Crystal  Symmetry  Method  Remark  Result
TaRh  P4/nmm  DFT (LDA)  -  unit cell volume 61.67 Å³; number of atoms in the cell 4
Heusler Co$_2$FeSi  -  optPBE-vdW  -  unit cell volume 179.0 Å³; number of formula units Z 4
BaMg2P2  P-3m1  PET-OMat-S+D3(BJ) (machine-learned potential)  -  conventional cell volume 122.3 Å³; number of formula units Z 1; volume per atom 24.45 Å³
Zn$_2$As$_2$O$_7$  P$\bar{1}$  DFT-PBEsol  -  unit-cell volume 264.2 Å³; number of atoms in the cell 22
La2GdAcO6  P21  DFT-r2SCAN  -  unit cell volume (Z = 2) 339.0 Å³; volume per atom 16.95 Å³
C15 ScIr$_2$  Fd$\bar{3}$m  CHGNet 0.3.0 (machine-learned potential)  -  cell volume (Z = 8) 408.6 Å³
LiAg$_2$BiSe$_4$  I$\bar{4}$  DFT-r2SCAN  -  conventional cell volume (Z = 2) 438.7 Å³
KHBr$_2$  R$\bar{3}$m  PET-OMat-S (machine-learned potential)  -  cell volume (hexagonal axes) 457.6 Å³; number of formula units Z 3; volume per atom 38.13 Å³
CsCNS  Pnma  DFT-PBEsol  -  conventional cell volume 409.8 Å³; number of formula units Z 4
TiNiZn  Cmcm  DFT-r2SCAN  -  cell volume 160.4 Å³; number of formula units Z 4
famatinite-type Cu$_3$SbSe$_4$  -  DFT (LDA)  -  unit cell volume 342.6 Å³; number of formula units Z 2; volume per atom 21.41 Å³
rock salt NiO  -  DFT (LDA)  doubtful  volume of the conventional unit cell 66.37 Å³; number of formula units Z 4
BaSrCa$_2$P$_2$O  I4mm  PBEsol+D3  -  unit cell volume (Z = 2) 330.4 Å³
AuCd$_4$  I4/mmm  MACE-MPA-0 (machine-learned potential)  -  cell volume (10 atoms) 214.2 Å³
LaFe$_3$Si$_2$  P6$_3$/mmc  DFT-r2SCAN  -  unit cell volume 196.1 Å³; number of atoms in the cell 12; volume per atom 16.34 Å³
MnCo$_2$Al$_4$  I4/mmm  DFT-r2SCAN  -  volume of the unit cell (14 atoms) 176.8 Å³